Within PBE, antifluorite Na2S (space group Fm-3m, no. 225) is found to have a cell volume V (12 atoms) of 287.6 Å³ and a volume per atom of 23.97 Å³.
NiCu3Al3 (space group Cm) was studied in PBEsol, where its cell volume V equals 173.2 Å³, its number of formula units Z equals 2 and its volume per atom equals 12.37 Å³.
Within PET-OMAD-S (machine-learned potential), In2Ga5As2Sb5 (space group Cm) is found to have a cell volume V of 793.0 Å³, a number of formula units Z of 2 and a volume per atom of 28.32 Å³.
Within PET-OMat-S (machine-learned potential), RuCuAl4 intermetallic (space group I422, no. 97) is found to have a cell volume V (12 atoms) of 188.3 Å³.
SrZrSeS2 (space group Pnma, no. 62) was studied in r2SCANh, where its cell volume V (Z = 4) equals 495.6 Å³ and its volume per atom equals 24.78 Å³.
Y2Ni2Si2I (space group I4/mmm, no. 139) was studied in r2SCAN+rVV10, where its cell volume V (14 atoms) equals 294.8 Å³ and its volume per atom equals 21.06 Å³.
Within HSE06, NaIn4I5 (space group R-3m) is found to have a cell volume V (hexagonal axes) of 1251 Å³, a number of atoms in the cell of 30 and a volume per atom of 41.71 Å³.
Within r2SCAN, Zr5Co3C (space group P4/mmm) is found to have a cell volume V (9 atoms) of 150.5 Å³.
Within PET-MAD-S 1.6 (machine-learned potential), Ca3Y3As2PS3 (space group Cm, no. 8) is found to have a cell volume V of 578.6 Å³ and a number of atoms in the cell of 24.
Within PBEsol, BaSrCaSiCl2 (space group Imm2, no. 44) (remark: doubtful: it relaxed to a cell whose proportions differ from the given one's by over 8%) is found to have a cell volume V of 367.1 Å³ and a number of atoms in the cell of 12.
Within PBEsol, Fe2GaP (space group P21) is found to have a cell volume V (Z = 2) of 91.69 Å³.
Within vdW-DF-C09, AgH4MoNS4 (space group I-4, no. 82) is found to have a cell volume V (22 atoms) of 340.3 Å³.
CuAu-ordered Ga2SbAs was studied in r2SCAN, where its cell volume V equals 102.8 Å³ and its number of formula units Z equals 1.
Within PBEsol, WRu2Cu (space group Ama2) is found to have a cell volume V (Z = 4) of 214.8 Å³.
Within HSE06, CsGeO6Cl (space group P312, no. 149) is found to have a cell volume V of 131.3 Å³ and a number of atoms in the cell of 9.
Within PBE+U, the magnesium silver nickel fluoride MgAg2NiF7 (space group Imma, no. 74) is found to have a cell volume V of 574.6 Å³, a number of formula units Z of 4 and a volume per atom of 13.06 Å³.